DFT results

tetragonal BaCuSn3 intermetallic (space group I4mm) | DFT-r2SCAN | average volume per atom: 26.9 Å³/atom
NaCuIn2Se2Te2 (space group C2) | PET-OMAD-S+D3(BJ) (machine-learned potential) (remark: without LO-TO splitting) | top zone-centre optical mode: 263 cm-1
β-PbTeO3 | DFT-r2SCAN | magnetization M: 0.00 μB/atom
Sr2GeO4 (space group I4/mmm) | rigid-ion Morse (force field) | average volume per atom: 13.1 Å³/atom
trigonal strontium niobium oxide (SrNb2O6) (space group P-31m) | DFT-r2SCAN | me*: 5.10 m_0
alpha-SnS | r2SCAN+rVV10 | me*: 0.20 m_0; vs lab value: electron mass = 0.45 m_e (density-of-states, approximate)
V4C2PS (space group P-6m2) | DFT-r2SCAN | ρλ product along the least favorable axis: 12.7 ×10⁻¹⁶ Ω m² | spin polarization P of the electric current: -1 %
Pd5Bi4 (space group I4/m) | DFT-r2SCAN | CIELAB lightness L*: 82 | CIELAB a* (+ red, − green): 0.00 | b*: 3 | chroma in the CIE L*a*b* colour space: 3
rhombohedral PbSb2Te4 (space group R-3m), hole carriers | HSE06 + spin-orbit coupling | S (900 K, doping 1e+18 cm⁻³): 19 μV/K | S (900 K, doping 1e+19 cm⁻³): 163 μV/K | S (900 K, doping 1e+20 cm⁻³): 220 μV/K | S (900 K, doping 1e+21 cm⁻³): 97 μV/K
MgTi11O20 (space group Cm) | r2SCAN+U | largest local spin moment inside an integration sphere: 0.66 Bohr magnetons | relative energy of the lowest-lying non-altermagnetic spin structure (lowest altermagnet taken as zero): -2.5 meV per magnetic atom
MgSc2Hf3N6 (space group C2/m) | DFT-r2SCAN | ρλ product along the least favorable axis: 15.7 ×10⁻¹⁶ Ω m²
Zn2SiO4 (space group R-3) | DFT-r2SCAN | basal-plane hole effective mass: 4.8 m_0 | c-axis hole effective mass: 5.4 m_0